Simulation summary

Compound  Symmetry  Method  Unit cell volume [Å³]  Number of atoms in the cell
Ru3As2P10  P1  HSE  238.9  15